| formula | space group | theory | unit cell volume (Z = 4) [Å³] | volume per atom [Å³] |
|---|---|---|---|---|
| CaLaLiS3 | C2/m | PET-MAD-S 1.6 (machine-learned potential) | 562.1 | 23.42 |